Rb$_{2}$Cu$_{2}$Si$_{8}$O$_{19}$ [P2$_{1}$/m, #11]
functional: r2SCAN+U
mean Bader basin volume V$_{Bader}$ of Rb: 27.6 Å³
mean Bader basin volume V$_{Bader}$ of Cu: 14.5 Å³
mean Bader basin volume V$_{Bader}$ of Si: 2.8 Å³
mean Bader basin volume V$_{Bader}$ of O: 18.2 Å³

K$_{2}$TlPu$_{3}$O$_{12}$ [R$\bar{3}$m, #166]
functional: r2SCAN+U
mean Bader basin volume V$_{Bader}$ of K: 23.1 Å³
mean Bader basin volume V$_{Bader}$ of Tl: 25.8 Å³
mean Bader basin volume V$_{Bader}$ of Pu: 13.1 Å³
mean Bader basin volume V$_{Bader}$ of O: 16.3 Å³

Sc$_{5}$Pd$_{3}$ [P6$_{3}$/mcm, #193]
functional: DFT (r2SCAN)
mean Bader basin volume V$_{Bader}$ of Sc: 13.1 Å³
mean Bader basin volume V$_{Bader}$ of Pd: 29.8 Å³

Sr$_{2}$Pd$_{2}$Ga [C2/c, #15]
functional: DFT (r2SCAN)
mean Bader basin volume V$_{Bader}$ of Sr: 20.1 Å³
mean Bader basin volume V$_{Bader}$ of Pd: 27.6 Å³
mean Bader basin volume V$_{Bader}$ of Ga: 24.6 Å³

SrMg$_{8}$Pd$_{4}$ [I4/mmm, #139]
functional: DFT (r2SCAN)
mean Bader basin volume V$_{Bader}$ of Sr: 20.1 Å³
mean Bader basin volume V$_{Bader}$ of Mg: 9.4 Å³
mean Bader basin volume V$_{Bader}$ of Pd: 40.0 Å³

ZnGaSb$_{2}$ [I$\bar{4}$2d, #122]
functional: r2SCAN+rVV10
mean Bader basin volume V$_{Bader}$ of Zn: 18.9 Å³
mean Bader basin volume V$_{Bader}$ of Ga: 20.9 Å³
mean Bader basin volume V$_{Bader}$ of Sb: 35.6 Å³

Ta$_{4}$AlGe [P4/mcc, #124]
functional: DFT (r2SCAN)
mean Bader basin volume V$_{Bader}$ of Ta: 17.6 Å³
mean Bader basin volume V$_{Bader}$ of Al: 13.7 Å³
mean Bader basin volume V$_{Bader}$ of Ge: 17.1 Å³

NaRaScSi$_{2}$O$_{7}$ [P2$_{1}$/m, #11]
functional: DFT (r2SCAN)
mean Bader basin volume V$_{Bader}$ of Na: 9.6 Å³
mean Bader basin volume V$_{Bader}$ of Ra: 25.7 Å³
mean Bader basin volume V$_{Bader}$ of Sc: 8.3 Å³
mean Bader basin volume V$_{Bader}$ of Si: 2.8 Å³
mean Bader basin volume V$_{Bader}$ of O: 16.3 Å³

PdSb3Se6 [P21/m]
functional: r2SCAN+rVV10
mean Bader basin volume V$_{Bader}$ of Pd: 16.4 Å³
mean Bader basin volume V$_{Bader}$ of Sb: 24.6 Å³
mean Bader basin volume V$_{Bader}$ of Se: 29.5 Å³

KPt$_{5}$ [P6/mmm, #191]
functional: DFT (r2SCAN)
mean Bader basin volume V$_{Bader}$ of K: 16.2 Å³
mean Bader basin volume V$_{Bader}$ of Pt: 19.1 Å³

Ba$_{2}$AuGa$_{3}$Al$_{4}$ [P$\bar{4}$m2, #115]
functional: DFT (r2SCAN)
mean Bader basin volume V$_{Bader}$ of Ba: 26.0 Å³
mean Bader basin volume V$_{Bader}$ of Au: 31.4 Å³
mean Bader basin volume V$_{Bader}$ of Ga: 27.7 Å³
mean Bader basin volume V$_{Bader}$ of Al: 15.1 Å³

CaCuO(AsO$_{4}$) [P2$_{1}$2$_{1}$2$_{1}$, #19]
functional: DFT (r2SCAN)
mean Bader basin volume V$_{Bader}$ of Ca: 12.4 Å³
mean Bader basin volume V$_{Bader}$ of Cu: 8.8 Å³
mean Bader basin volume V$_{Bader}$ of As: 7.6 Å³
mean Bader basin volume V$_{Bader}$ of O: 14.3 Å³

Zr$_{2}$FeRh [P4/mmm, #123]
functional: DFT (r2SCAN)
mean Bader basin volume V$_{Bader}$ of Zr: 14.1 Å³
mean Bader basin volume V$_{Bader}$ of Fe: 17.9 Å³
mean Bader basin volume V$_{Bader}$ of Rh: 22.3 Å³

La$_{3}$BSe$_{6}$ [Cmc2$_{1}$, #36]
functional: r2SCAN+rVV10
mean Bader basin volume V$_{Bader}$ of La: 22.3 Å³
mean Bader basin volume V$_{Bader}$ of B: 7.3 Å³
mean Bader basin volume V$_{Bader}$ of Se: 33.8 Å³

NiRu$_{2}$ [C2/c, #15]
functional: DFT (r2SCAN)
mean Bader basin volume V$_{Bader}$ of Ni: 10.3 Å³
mean Bader basin volume V$_{Bader}$ of Ru: 13.6 Å³

K$_{2}$CdPb [Cmcm, #63]
functional: DFT (r2SCAN)
mean Bader basin volume V$_{Bader}$ of K: 26.8 Å³
mean Bader basin volume V$_{Bader}$ of Cd: 41.5 Å³
mean Bader basin volume V$_{Bader}$ of Pb: 60.0 Å³